Calculated properties

With PBEsol, we obtain for LaYO₃ (lanthanum yttrium oxide) (space group No. 167) a calculated band gap Eg of 4.3 eV.
With r2SCAN, we obtain for AsMnO₄ (space group No. 15) a calculated band gap Eg of 0.9 eV.
With optB86b-vdW, we obtain for Cu₂ZrBr₆ (copper zirconium bromide) (space group No. 147) a calculated band gap Eg of 1.3 eV.
Calculations on tetragonal PbTiO3 (space group P4mm) (+0.8% biaxial strain in the (001) plane) with GW (G0W0@PBE) yield a calculated band gap Eg of 3.5 eV.
Calculations on AsB₂N (space group No. 115) with HSE06 yield a calculated band gap Eg of 0.6 eV.
Calculations on CuS₂Sb (space group No. 156) with r2SCAN yield a calculated band gap Eg of 0.5 eV. When CuS2Sb (Pnma) is measured, the band gap is 1.5 eV (approximate).
With r2SCAN, we obtain for AgCuFe₂Te₄ (silver copper iron telluride) (space group No. 121) a calculated band gap Eg of 0.4 eV.
With HSE06, we obtain for Ca2Bi (space group I4/mmm) a calculated band gap Eg of 0.5 eV.
Calculations on wurtzite BN with PBEsol yield a calculated band gap Eg of 5.0 eV. When BN (hexagonal, P63/mmc) is measured, the band gap is 6.4 eV (approximate).
With r²SCAN+D4, we obtain for Cl₁₃H₃N₂Si₂ (space group No. 1) a calculated band gap Eg of 2.7 eV.
With PBE+D3(BJ), we obtain for ordered InSe₀.₇₅S₀.₂₅ (space group No. 156) a calculated band gap Eg of 0.4 eV.
With HSE06, we obtain for Ca₃Zr₂Nb₂N₈ (calcium zirconium niobium nitride) (space group No. 5) a calculated band gap Eg of 2.2 eV.
Calculations on HfZrO4 (space group Pmmn) with r2SCAN yield a calculated band gap Eg of 4.8 eV.
With DD-RSH-CAM with spin-orbit coupling, we obtain for As₂BCs₂Na (space group No. 71) a calculated band gap Eg of 1.9 eV.
With PBE, we obtain for FeCo₃PdNi₃ intermetallic (space group No. 99) a calculated band gap Eg of 0.0 eV.
With HSE06@PBE, we obtain for BaSrHf₂O₆ (barium strontium hafnium oxide) (space group No. 123) a calculated band gap Eg of 5.5 eV.
With r²SCAN+rVV10, we obtain for ClP₃Zn₂ (space group No. 15) a calculated band gap Eg of 1.9 eV.
With LDA, we obtain for FeB-type SiTi (space group No. 62) a calculated band gap Eg of 0.0 eV. In experiments on SiTi (Pnma), the band gap is 0 eV (metallic, no gap).
With LDA, we obtain for LiYMo₃O₈ (lithium yttrium molybdenum oxide) (space group No. 156) a calculated band gap Eg of 1.3 eV.
Calculations on Ge₂NiPt₃Si₂ (space group No. 6) (-2.4% biaxial strain in the (001) plane) with PBE yield a calculated band gap Eg of 0.0 eV.
With HSE06, we obtain for GeO₆Si₂ (space group No. 145) a calculated band gap Eg of 6.5 eV.
Calculations on Na₅ScO₄ (sodium scandium oxide) (space group No. 59) with HSE06 yield a calculated band gap Eg of 4.2 eV.
Calculations on In3P2SBr (space group Pmn21) with HSE06 yield a calculated band gap Eg of 1.8 eV.
With PBEsol, we obtain for ordered Ge₀.₅Si₀.₅C (space group No. 160) a calculated band gap Eg of 0.2 eV.